Computed values

isokite (CaMgPO4F); r²SCAN shifted to the HSE06 gap; long-wavelength index of refraction 1.61; electronic part of the relative permittivity (ε_el) 2.58; optical constant n at 589 nm 1.62; long-wavelength Δn 0.026; birefringence (λ = 589 nm) 0.027; constringence 82; vs experimental value: refractive index 1.594 (isokite, at 589 nm, monoclinic)
CoDy2BaO5 [#71]; r²SCAN+U shifted to the HSE06 gap; long-wavelength index of refraction 2.03; electronic part of the relative permittivity (ε_el) 4.13; optical constant n at 589 nm 2.08; long-wavelength Δn 0.022; birefringence (λ = 589 nm) 0.027; constringence 34